Calculated properties

At the r²SCAN+rVV10 level, C8H8N2S (P-1, #2) shows an EFG Vzz (S) of 14.0 ×10²¹ V/m², a S-site field-gradient asymmetry parameter of 0.03, a size of the S NMR quadrupolar coupling CQ of 23.5 MHz and a highest nuclear quadrupole resonance frequency of sulfur of 11.8 MHz.
At the r²SCAN+U level, MgMnAsO6 (P-31c, #163) shows a Mg-projected mean phonon frequency of 267 cm⁻¹, a Mn-projected mean phonon frequency of 321 cm⁻¹, an As-projected mean phonon frequency of 245 cm⁻¹ and an O-projected mean phonon frequency of 475 cm⁻¹.
At the r2SCAN level, a Co-on-Cu substitution (next to 5 Al, 2 Cu and 3 Pt) in Pt2Cu3Al4 (P2/m, #10) (1 of 12 replaced) shows a ΔE_sub of 0.01 eV.
At the r²SCAN with HSE06 band edges level, F on O's site in Ca2B6O11 (P21/c) (site 4e at 0.07 0.2 0.15, in the growth that favours it most) shows a defect formation energy ΔHD,q (q = +1, EF = EV) of -2.82 eV, a defect formation energy ΔHD,q (q = 0, EF = EV) of 3.09 eV and a defect formation energy ΔHD,q (q = -1, EF = EV) of 7.72 eV.
According to r²SCAN+rVV10, Cs3Y3USe8 (R-3m) has a saturation magnetic polarisation Js of 0.046 T.
At the r2SCAN level, Y4Ga12Ge (Im-3m, #229) shows a N_4d(EF) of Y in states/(eV·Y atom) of 0.87, a N_4s(EF) of Ga in states/(eV·Ga atom) of 0.093, a N_4p(EF) of Ga in states/(eV·Ga atom) of 0.36, a N_4s(EF) of Ge in states/(eV·Ge atom) of 0.31 and a N_4p(EF) of Ge in states/(eV·Ge atom) of 0.10.
At the r2SCAN level, Ag3Fe(CN)6 (P-31m, #162) shows an EFG Vzz (Ag) of -25.5 ×10²¹ V/m², an Ag-site field-gradient asymmetry parameter of 0.09, an EFG Vzz (Fe) of 11.3 ×10²¹ V/m², a Fe-site field-gradient asymmetry parameter of 0.58, an EFG Vzz (C) of -5.63 ×10²¹ V/m² and a C-site field-gradient asymmetry parameter of 0.01.
According to r2SCAN, GaMnIr2 (P4/mmm) has a N(E) within ~0.2 eV of EF of 0.496 states/eV per atom, an average band velocity magnitude at EF of 3.369 10⁵ m/s, a DOS spin polarization near EF of 77.10 %, a shear modulus (VRH average) of 89.42 GPa, a Hill Young's modulus EH of 238.6 GPa and an elastic stiffness coefficient c11 of 388.0 GPa.